First-principles data

compound & symmetry & method & phonon energy below which half of the resistivity at 77 K lies [meV] \\
\hline
Ca2PtGe3 & P6/mmm & PBEsol+SOC & 9.0 \\
rhombohedral Ti2CN & R-3m & r²SCAN & 27 \\